Calculated properties

Crystal  Symmetry  Functional  Remark  Result
berlinite (aluminium orthophosphate)  P3121  r2SCAN  -  unit cell volume 232.8 Å³; number of formula units Z 3
hafnium niobium nitride (HfNb5N6)  P-6m2  PET-MAD-S 1.6 (machine-learned potential)  -  unit cell volume 129.9 Å³; number of formula units Z 1
strontium orthoplumbate  Pbam  HSE06  -  unit cell volume 217.7 Å³; number of formula units Z 2
Ti2W3  R-3m  PET-OMAD-S (machine-learned potential)  -  unit cell volume (hexagonal axes, Z = 3) 234.1 Å³; volume per atom 15.61 Å³
B3InP3Sb  R3m  r²SCAN+D4+SOC  -  unit cell volume (hexagonal axes, 24 atoms) 389.3 Å³
intermetallic Cu4CdAl  C2/m  PBEsol  -  unit cell volume 157.8 Å³; number of atoms in the cell 12; volume per atom 13.15 Å³
Cd2OS  P3m1  r2SCAN  -  unit cell volume 81.96 Å³; number of atoms in the cell 4; volume per atom 20.49 Å³
Mo7Si15O41(BO3)(PO4)  P1  r²SCAN+U  -  unit cell volume (Z = 1) 857.5 Å³; volume per atom 11.91 Å³
MnS  R-3m  LDA  -  unit cell volume (hexagonal axes) 91.97 Å³; number of formula units Z 3; volume per atom 15.33 Å³
SrCaNCl  P63mc  PET-MAD-S 1.6 (machine-learned potential)  -  unit cell volume 168.7 Å³; number of formula units Z 2
molybdenum germanide (Mo3Ge)  Pm-3m  r2SCAN  -  unit cell volume (4 atoms) 61.06 Å³
lead cadmium tin sulfide (PbCdSnS3)  P3m1  PET-OMat-S (machine-learned potential)  -  unit cell volume 145.4 Å³; number of formula units Z 1
Al5PBi2Sb2  R3m  MACE-MPA-0 (machine-learned potential)  -  unit cell volume (hexagonal axes) 870.2 Å³; number of formula units Z 3
silver mercury selenide (Ag3HgSe2)  R32  PBEsol  -  unit cell volume (hexagonal axes, 18 atoms) 391.1 Å³
intermetallic MnCo2Pt5  Fmm2  MACE-MPA-0 (machine-learned potential)  -  unit cell volume (32 atoms) 465.0 Å³
molybdenum(III) bromide  Pmmn  revTPSS  it relaxed far from the starting structure  unit cell volume 725.3 Å³; number of atoms in the cell 16